At the r2SCAN level, I3 K2 Na1 (Immm, no. 71) shows a conventional cell volume of 490.8 Å³, a number of atoms in the cell of 12 and a volume per atom of 40.90 Å³.
At the BLYP level, hexagonal tungsten carbide shows a conventional cell volume of 21.82 Å³ and a number of formula units Z of 1.
According to PBE, As4 Co4 V5 (I4/m, no. 87) has a conventional cell volume of 339.6 Å³ and a number of formula units Z of 2.
According to MACE-MPA-0 (machine-learned potential), HfTi3Se5O3 (Pmm2) has a conventional cell volume of 241.1 Å³, a number of formula units Z of 1 and a volume per atom of 20.09 Å³.
At the r2SCAN+rVV10 level, KTaSe3 (P63/mmc) shows a conventional cell volume of 270.5 Å³ and a number of atoms in the cell of 10.
At the r2SCAN+rVV10 level, C12H9NO3S2 (P-1) shows a conventional cell volume of 552.4 Å³ and a number of atoms in the cell of 54.
At the MACE-MPA-0 (machine-learned potential) level, Co1 Ge1 Ta1 (P4$_2$22, no. 93) shows a conventional cell volume of 193.3 Å³ and a number of atoms in the cell of 12.
At the r2SCAN+rVV10 level, C4 Cl3 Co1 O4 Si1 (R3, no. 146) shows a conventional cell volume (hexagonal axes, 39 atoms) of 717.9 Å³.